Calculated properties

Compound	Symmetry	Functional	Remark	Result
Pt2BeGa2Si (platinum beryllium gallium silicide)	R3m, #160	r2SCAN	-	unit-cell volume (hexagonal axes, Z = 3) 286.2 Å³; volume per atom 15.90 Å³
GeSb2Se4	R3m, #160	vdW-DF-cx	-	unit-cell volume (hexagonal axes, Z = 3) 529.8 Å³
KTiF2Cl2	P4/mmm, #123	r2SCAN	-	unit-cell volume (Z = 1) 126.5 Å³
BaPdBiO6	P312	r2SCAN	-	unit-cell volume 146.8 Å³; number of atoms in the cell 9
HfZr2N3 (hafnium zirconium nitride)	P2/m, #10	MACE-MPA-0 (machine-learned potential)	-	unit-cell volume (Z = 2) 144.6 Å³
CrPuO6 (chromium plutonium oxide)	C2, #5	r2SCAN+rVV10	-	unit-cell volume 217.9 Å³; number of formula units Z 2
YNi2In intermetallic	Pmma, #51	revTPSS	-	unit-cell volume (Z = 2) 137.8 Å³
ThRu2B2	Fddd	r2SCAN	-	unit-cell volume (Z = 8) 594.3 Å³; volume per atom 14.86 Å³
C18H22As2O4	P-1, #2	r2SCAN+D3(BJ)	-	unit-cell volume 457.6 Å³; number of formula units Z 1
Y2FeNi intermetallic	P4/mmm, #123	PET-OMat-S (machine-learned potential)	-	unit-cell volume 75.28 Å³; number of formula units Z 1
cubic perovskite CsMgF3	-	PET-MAD-S 1.6 (machine-learned potential)	-	unit-cell volume 73.65 Å³; number of formula units Z 1; volume per atom 14.73 Å³
Sr3Sc2O5Te	P4/mmm, #123	r2SCAN	-	unit-cell volume 191.7 Å³; number of atoms in the cell 11
BaLu2O4 (barium lutetium oxide)	Cmcm, #63	r2SCAN	-	unit-cell volume (28 atoms) 420.0 Å³
Y2CuO4 (yttrium copper oxide)	I4/mmm, #139	r2SCAN	-	unit-cell volume (14 atoms) 171.9 Å³; volume per atom 12.28 Å³
NaB3O5	P21/c	MACE-MPA-0 (a learned potential that was trained on PBE), at its own relaxed structure and not DFT's	-	unit-cell volume (108 atoms) 1268 Å³
Mn3Pt intermetallic	P-4m2, #115	r2SCAN	-	unit-cell volume 58.28 Å³; number of atoms in the cell 4; volume per atom 14.57 Å³
TaSi (tantalum silicide)	P2_13, #198	PBEsol	-	unit-cell volume 124.5 Å³; number of atoms in the cell 8
Sc6Sb4SeS	C2, #5	PET-MAD-S 1.6 (machine-learned potential)	-	unit-cell volume 560.7 Å³; number of formula units Z 2; volume per atom 23.36 Å³
Y2SnTe	R-3m	r2SCAN	-	unit-cell volume (hexagonal axes) 363.2 Å³; number of formula units Z 3
CsSnFBr2	P2_1/m, #11	HSE03+SOC	-	unit-cell volume 331.9 Å³; number of formula units Z 2
marcasite-type FeSe2	Pnnm, #58	PBE	-	unit-cell volume 99.85 Å³; number of formula units Z 2; volume per atom 16.64 Å³
LaAlSeS	Pm	MACE-MPA-0 (machine-learned potential)	-	unit-cell volume 96.81 Å³; number of formula units Z 1
RuCo4Si5 (ruthenium cobalt silicide)	P4/mmm, #123	PET-OMat-S (machine-learned potential)	-	unit-cell volume 112.0 Å³; number of formula units Z 1
antiperovskite Mn3GaC	Pm-3m	MACE-MPA-0 (machine-learned potential)	-	unit-cell volume 57.74 Å³; number of formula units Z 1; volume per atom 11.55 Å³
HfSi (hafnium silicide)	Cmcm, #63	r2SCAN	-	unit-cell volume 134.9 Å³; number of formula units Z 4
In36RhTe17Se18	P3m1	r2SCAN+rVV10	-	unit-cell volume 2282 Å³; number of formula units Z 1
MnSbOF5	P1, #1	r2SCAN+U	-	unit-cell volume (8 atoms) 112.8 Å³
CuAsTeO6	P-31c, #163	r2SCAN	-	unit-cell volume 203.2 Å³; number of atoms in the cell 18
Hg2PI2	P-1	r2SCAN+D3(BJ)	-	unit-cell volume (10 atoms) 328.0 Å³
Y2CrRu2	Immm	HSE12	doubtful: it relaxed to a cell whose proportions differ from the given one's by over 8%	unit-cell volume (10 atoms) 191.8 Å³; volume per atom 19.18 Å³
Ba2FeSnO6 (barium iron tin oxide)	Fm-3m, #225	PBEsol	-	unit-cell volume 524.8 Å³; number of formula units Z 4; volume per atom 13.12 Å³
WMoSeTe3	P3m1, #156	rev-vdW-DF2	-	unit-cell volume 289.3 Å³; number of formula units Z 2